Calculated properties

Crystal; Symmetry; Theory; E − E_WZ [meV per atom]
BeO; F-43m; Tersoff (force field); 0.00